Calculated properties

AlSi2C2N [No. 160], temperature: 300 / Boltzmann equation in r2SCAN / mean lattice thermal conductivity at 300 K by the Boltzmann equation in r2SCAN: 279.75 W/(m K) / lattice thermal conductivity in r2SCAN at 300 K in the worst direction: 214.5 W/(m K) / ratio of the best direction's lattice thermal conductivity to the worst's at 300 K by the Boltzmann equation in r2SCAN: 1.46 / mean width of the phonons, as a share of their frequency, at 300 K by the Boltzmann equation in r2SCAN: 0.16 % / share of the lattice thermal conductivity that is tunnelling between modes at 300 K by the Boltzmann equation in r2SCAN: 0.03 %
Tl2Ag2HgZn3As4Se12 [No. 5], temperature: 300 / Boltzmann equation in r2SCAN / mean lattice thermal conductivity at 300 K by the Boltzmann equation in r2SCAN: 0.29 W/(m K) / lattice thermal conductivity in its worst direction at 300 K by the Boltzmann equation in r2SCAN: 0.29 W/(m K) / ratio of the best direction's lattice thermal conductivity to the worst's at 300 K by the Boltzmann equation in r2SCAN: 1.02 / mean width of the phonons, as a share of their frequency, at 300 K by the Boltzmann equation in r2SCAN: 5.52 % / share of the lattice thermal conductivity that is tunnelling between modes at 300 K by the Boltzmann equation in r2SCAN: 53.62 %